Computed values

According to r2SCAN+rVV10 with HSE06 band edges, tetragonal CuAlS2(110) on top of orthorhombic GeSe(001) has a ΔE_v (film relative to the substrate) of -0.72 eV and a ΔE_c (film relative to the substrate) of 1.08 eV.
At the r2SCAN+rVV10 with dielectric-dependent hybrid r2SCAN band edges level, tetragonal InGaAs2(100) [zincblende (110)] on top of tetragonal AlInP2(100) [zincblende (110)], coincidence cell 2 (remark: not checked against measurements) shows a ΔE_v (film relative to the substrate) of 0.87 eV and a ΔE_c (film relative to the substrate) of -0.91 eV.
At the r2SCAN+rVV10 with HSE06 band edges level, HfO2(010) (Pbca) on top of orthorhombic LiC(011) shows a ΔE_v (film relative to the substrate) of -0.625 eV and a ΔE_c (film relative to the substrate) of 0.741 eV.
According to r2SCAN+rVV10 with HSE06 band edges, monoclinic ZrSe3(001) on top of hexagonal Li3As(0001) has a ΔE_v (film relative to the substrate) of -0.30 eV and a ΔE_c (film relative to the substrate) of -0.43 eV.
At the r2SCAN+rVV10 with HSE06 band edges level, cubic InP(110) on top of β-TeO3(11-20) shows a ΔE_v (film relative to the substrate) of 2.48 eV and a ΔE_c (film relative to the substrate) of 0.71 eV.
Experimentally, the interface of CuInS2 with CuInSe2 has a valence band offset of 0.87 eV (in size, core-level XPS). At the r2SCAN+rVV10 with dielectric-dependent hybrid r2SCAN band edges level, tetragonal CuInSe2(103) on top of tetragonal CuInS2(103), coincidence cell 3 (remark: not checked against measurements) shows a ΔE_v (film relative to the substrate) of 0.12 eV and a ΔE_c (film relative to the substrate) of -0.26 eV.
At the r2SCAN+rVV10 with HSE06 band edges level, monoclinic As2Te3(100) on top of rhombohedral AlF3(0001) shows a ΔE_v (film relative to the substrate) of 6.92 eV and a ΔE_c (film relative to the substrate) of -3.17 eV.
At the r2SCAN+rVV10 with HSE06 band edges level, Pnma Sb2S3(100) on Immm RbO(011) shows a ΔE_v (film relative to the substrate) of -0.97 eV and a ΔE_c (film relative to the substrate) of -2.69 eV.
According to r2SCAN+rVV10 with HSE06 band edges, tetragonal CuInS2(103) on top of tetragonal AgGaS2(103), coincidence cell 2 (remark: not checked against measurements) has a ΔE_v (film relative to the substrate) of 0.51 eV and a ΔE_c (film relative to the substrate) of -0.57 eV.
At the r2SCAN+rVV10 with HSE06 band edges level, orthorhombic YBO3(100) on top of tetragonal CuGaS2(110) shows a ΔE_v (film relative to the substrate) of -3.15 eV and a ΔE_c (film relative to the substrate) of 1.79 eV.
According to r2SCAN+rVV10 with HSE06 band edges, Fd-3m La2Zr2O7(110) on Fd-3m Ca2Ta2O7(110) has a ΔE_v (film relative to the substrate) of -1.46 eV and a ΔE_c (film relative to the substrate) of 0.37 eV.
According to r2SCAN+rVV10 with HSE06 band edges, cubic MgTe2(110) on top of rhombohedral BaTiO3(11-20) has a ΔE_v (film relative to the substrate) of 2.80 eV and a ΔE_c (film relative to the substrate) of 0.877 eV.
According to r2SCAN+rVV10 with HSE06 band edges, matlockite-type BaHCl(001) on top of tetragonal BaHI(001) has a ΔE_v (film relative to the substrate) of -0.61 eV and a ΔE_c (film relative to the substrate) of 0.33 eV.
At the r2SCAN+rVV10 with HSE06 band edges level, scheelite-type CaZnF4(001) on top of monoclinic BiVO4(010) shows a ΔE_v (film relative to the substrate) of -2.85 eV and a ΔE_c (film relative to the substrate) of 1.84 eV.
According to r2SCAN+rVV10 with HSE06 band edges, rhombohedral KLaO2(10-14) on top of cubic ZrO2(110), coincidence cell 2 has a ΔE_v (film relative to the substrate) of -0.422 eV and a ΔE_c (film relative to the substrate) of -0.288 eV.
According to r2SCAN+rVV10 with HSE06 band edges, Fm-3m LiF(100) on P63/mmc LiO(10-10) has a ΔE_v (film relative to the substrate) of -4.41 eV and a ΔE_c (film relative to the substrate) of 3.08 eV.
According to r2SCAN+rVV10 with HSE06 band edges, monoclinic HfSe3(001) on top of cubic PbSe(110) has a ΔE_v (film relative to the substrate) of -1.00 eV.
According to r2SCAN+rVV10 with HSE06 band edges, Pmc21 AlGaN2(010) [wurtzite (10-10)] on I41/amd TbPO4(110) (remark: 4f levels left out) has a ΔE_v (film relative to the substrate) of 2.03 eV and a ΔE_c (film relative to the substrate) of -1.49 eV.
At the r2SCAN+rVV10 with HSE06 band edges level, trigonal SrMg2Sb2(10-11) on top of rhombohedral CuAlO2(11-20), coincidence cell 2 shows a ΔE_v (film relative to the substrate) of 1.54 eV and a ΔE_c (film relative to the substrate) of -0.664 eV.
At the r2SCAN+rVV10 with HSE06 band edges level, cubic Li2S(111) on top of monoclinic SrAl4O7(100) shows a ΔE_v (film relative to the substrate) of 1.86 eV and a ΔE_c (film relative to the substrate) of 0.595 eV.
According to r2SCAN+rVV10 with HSE06 band edges, rhombohedral Ba2NF(01-12) on top of hexagonal BeO(10-10) has a ΔE_v (film relative to the substrate) of 6.42 eV and a ΔE_c (film relative to the substrate) of -1.33 eV.
According to r2SCAN+rVV10 with HSE06 band edges, Pnma SrIn2O4(001) on P-4m2 Ga2AsP(100) [zincblende (110)] has a ΔE_v (film relative to the substrate) of -2.19 eV and a ΔE_c (film relative to the substrate) of -0.465 eV.
At the r2SCAN+rVV10 with HSE06 band edges level, cubic BaSe(100) on top of cubic KBr(100) shows a ΔE_v (film relative to the substrate) of 1.94 eV and a ΔE_c (film relative to the substrate) of -0.909 eV.
At the r2SCAN+rVV10 with HSE06 band edges level, cubic HfO2(110) on top of orthorhombic Ca2SiO4(010) shows a ΔE_v (film relative to the substrate) of 0.63 eV and a ΔE_c (film relative to the substrate) of 0.13 eV.